lithium indium ditelluride (LiInTe2) [R3m, No. 160]; SevenNet-0 (machine-learned potential); volume of the unit cell (hexagonal axes): 400.1 Å³; number of atoms in the cell: 12
Al3Mo2Cu [P4/mmm]; hybrid DFT (HSE06); unit cell volume: 89.30 Å³; number of formula units Z: 1; volume per atom: 14.88 Å³